{"formula": "SrYAuSe2S", "sg": "Cmcm", "xc": "r2SCAN", "average net Bader charge per Sr atom [e]": 1.55, "average net Bader charge per Y atom [e]": 1.98, "average net Bader charge per Au atom [e]": -0.19, "average net Bader charge per Se atom [e]": -1.12, "average net Bader charge per S atom [e]": -1.11}
{"formula": "BaPb2BrF5", "sg": "P4/nmm", "case": "at 300 K", "xc": "r2SCAN", "median group velocity of heat-carrying phonons along the direction of lowest thermal conductivity [km/s]": 1.0, "median phonon scattering time for heat-carrying modes in the direction of poorest heat conduction [ps]": 7.8}